Calculations on a sheet of β-As2Te3 [R-3m] (3 layers) with rVV10 yield a surface EA of 4.63 eV.
Calculations on Sr4CdF10 [I4/m] with r2SCAN yield a theoretical VBM–CBM gap of 6.11 eV.
Calculations on amorphous Si-Y-Mg-La-O (cation ratio Si:Y:Mg:La = 44:34:12:10) with r2SCAN (remark: a learned potential made the glass) yield an E_form of -3.325 eV atom⁻¹.
Calculations on BaAu2Ga2(302) surface [Pnma] with r2SCAN yield a WF of 3.38 eV.
Calculations on p-type carriers in RhSnS [P21/c] with r2SCAN + spin-orbit coupling (remark: The undoped crystal's own electrons and holes change the coefficient by 10 μV/K or more up to 10¹⁸ per cm³ at 300 K, up to 10¹⁹ at 600 K and up to 10²⁰ at 900 K, and the second set's often at heavier doping and lower temperature too. Those values hang on the gap, and on giving electrons and holes the same relaxation time. r2SCAN usually makes a gap too narrow. HSE06 gives these bands a gap of 0.53 eV) yield a thermopower S with 1e+18 carriers/cm³ at 300 K of 468 μV K⁻¹, a thermopower S with 1e+19 carriers/cm³ at 300 K of 331 μV K⁻¹, a thermopower S with 1e+20 carriers/cm³ at 300 K of 153 μV K⁻¹ and a thermopower S with 1e+21 carriers/cm³ at 300 K of 38 μV K⁻¹.
Calculations on MnFe6Ge6(10-11) surface [P6/mmm] (film thickness 3.8 Å) with PBEsol yield a mean distance to the closest neighbouring atom of 2.346 Å, a slab thickness between the outermost nuclei of 4.245 Å and a minimum nearest-neighbour distance of 2.302 Å.
With r2SCAN, we obtain for DyPtSn [P-62m] an ε1 at 633 nm of 2.2 and a dielectric loss factor ε″ at 633 nm wavelength of 22.
Calculations on CaIrRuGe2 [I-4m2] with PET-OMAD-S (machine-learned potential) yield a frequency of the lowest Γ-point optical mode (negative values denote imaginary frequencies) of 118.9 cm^-1.